Computed values

| Formula | Symmetry | Case | Functional | Remark | Result |
|---|---|---|---|---|---|
| Ti2BrCl3 | Pmn21 | - | HSE06 | - | magnitude of the largest Ti magnetic moment within atomic spheres 1.54 μ_B |
| AgInS4Zn2 | I-42m | mobile holes (h⁺) | r2SCAN with spin–orbit coupling | - | 600 K Seebeck coefficient when doped to 1e+18 carriers per cubic centimeter 706 uV/K; 600 K Seebeck coefficient when doped to 1e+19 carriers per cubic centimeter 508 uV/K; 600 K Seebeck coefficient when doped to 1e+20 carriers per cubic centimeter 315 uV/K; 600 K Seebeck coefficient when doped to 1e+21 carriers per cubic centimeter 150 uV/K |
| LaIr3B2 | P6/mmm | (10-10) surface, ending in half a plane of LaIr over B | r2SCAN | - | directionally averaged tensile surface stress 2.2 N/m |
| Er2SbSe | R-3m | - | HSE06 | - | average volume per atom 26 Å³ per atom |
| BaSrCa2Sb2O | I4mm | -1.2% biaxial strain in the (001) plane | PBEsol0 | - | lowest optical phonon frequency at Γ (imaginary shown as negative) 66.75 cm-1 |
| Ag2ClF2 | Fddd | Se atom occupying a Cl lattice site, 1 in every 6 substituted | HSE06 | doubtful: the cells may differ in a second way, such as a distortion that only some of them made, so their differences needn't come from the stated change | substitution energy E_sub 1.0 eV |
| AuInSc(10-10) surface | P-62m | t_film = 17.6 Å | r2SCAN+SOC | - | average DOS within approximately ±0.2 eV of the Fermi level 0.495 states/eV per atom |
| MnSTe | P-6m2 | - | HSE06 | not the ground state | maximum spin magnetic moment on a single atom 4.044 μ_B |
| Br6K2V(111) surface | Fm-3m | t_film = 5.9 Å | r2SCAN+D3(BJ)-ATM | doubtful: the run may have ended in a false, metastable or unconverged electronic or spin state | average DOS within approximately ±0.2 eV of the Fermi level 0.531 states/eV per atom; spin polarization P close to the Fermi level 99.95 % |
| CaMgNi2In4 | Amm2 | - | r2SCAN | - | stiffness matrix element C11 109 GPa; stiffness matrix element C12 63.6 GPa; stiffness matrix element C13 54.1 GPa; stiffness matrix element C22 109 GPa; stiffness matrix element C23 44.7 GPa; stiffness matrix element C33 104 GPa |
| Al3Ir2PdZr3 | P-62m | - | PET-OMat-S (machine-learned potential) | - | bulk elastic modulus 146 GPa |
| Al5CoV | P4/mmm | - | r2SCAN | - | ρλ figure of merit along the worst transport axis 25.2 ×10⁻¹⁶ Ω m² |